Calculated properties

compound & symmetry & case & functional & remark & result \\
\hline
HOScSe & P2$_1$/m, monoclinic & - & MACE-MPA-0 (machine-learned potential) & - & lowest optical phonon at the zone centre (negative if imaginary) 92.72 cm⁻¹ \\
AgCuF$_6$Na$_2$ & P2$_1$/c, monoclinic & - & r2SCAN shifted to the HSE06 gap & - & refractive index at long wavelengths 2.46; electronic permittivity 6.03; refractive index at 589 nm 0.60; birefringence at long wavelengths 0.537; birefringence at 589 nm 0.557; onset of direct absorption at 1 per μm 1.36 eV \\
Hf$_2$Si & I4/mcm, tetragonal & - & DFT-LDA & - & density of states within about 0.2 eV of the Fermi level 0.420 states/eV per atom \\
GaCrMoO6 & P42nm & at 300 K & r2SCAN+U & - & median free path (heat carriers) 34 nm; median speed (heat carriers) 4.1 km/s; median lifetime (heat carriers) 6.3 ps \\
Ga$_2$Pt$_8$Sb & C2/m, monoclinic & - & r2SCAN meta-GGA & - & field gradient Vzz (Ga) 5.45 ×10²¹ V/m²; field gradient's asymmetry (Ga) 0.00; quadrupole coupling size (Ga) 22.6 MHz; highest NQR line (Ga) 11.3 MHz; field gradient Vzz (Sb) 21.0 ×10²¹ V/m²; field gradient's asymmetry (Sb) 0.85 \\
Al$_3$Au$_4$Ca$_2$Cu & P$\bar{4}$m2, tetragonal & - & r2SCAN meta-GGA & - & mean Bader basin volume (Ca) 14.3 Å³; mean Bader basin volume (Cu) 15.5 Å³; mean Bader basin volume (Au) 31.8 Å³; mean Bader basin volume (Al) 9.2 Å³ \\
Ca3Ge2As4 & P21/c & electrons & r2SCAN with spin–orbit coupling & The undoped crystal's own electrons and holes change the coefficient by 10 μV/K or more up to 10¹⁸ per cm³ at 900 K, and the second set's often at heavier doping and lower temperature too. Those values hang on the gap, and on giving electrons and holes the same relaxation time. r2SCAN usually makes a gap too narrow. In the DFT code and without spin-orbit coupling, HSE06 gives these bands a gap of 1.22 eV & Seebeck coefficient at 600 K (doping 1e+18 per cm³) -625 μV/K; Seebeck coefficient at 600 K (doping 1e+19 per cm³) -428 μV/K; Seebeck coefficient at 600 K (doping 1e+20 per cm³) -234 μV/K; Seebeck coefficient at 600 K (doping 1e+21 per cm³) -63 μV/K \\
Au$_3$In$_8$Ni & Pm$\bar{3}$m, cubic & - & vdW-DF-cx & - & density of states within about 0.4 eV of the Fermi level 0.369 states/eV per atom \\
Ba$_3$Lu$_4$O$_9$ & R3, rhombohedral & Zr-for-Lu substitution, 3a (0, 0, 0.3) & DD-RSH-CAM & further charges may be stable & emission width at 300 K (hole capture at charge 0) 0.55 eV \\
O$_4$SiSr$_2$ & Fddd, orthorhombic & absolute temperature 300 K & r2SCAN meta-GGA & - & median free path (heat carriers) 21 nm; median speed (heat carriers) 2.7 km/s; median lifetime (heat carriers) 6.8 ps \\
BaB12H12 & P31c & at 300 K & r2SCAN meta-GGA & - & isochoric heat capacity 1.36 MJ/(m³ K); heat capacity weighted anharmonic linewidth percent of frequency 1.2 \\
AgTbTe$_2$ & P$\bar{4}$2$_1$m, tetragonal & - & r2SCAN+rVV10 and r2SCAN & - & strongest Raman line 130 cm-1; strongest Raman line percent of area 47; strongest Raman line efficiency 3100 ×10⁻⁹ per cm per sr; total Raman efficiency 6500 ×10⁻⁹ per cm per sr; mean electronic permittivity 9.96 \\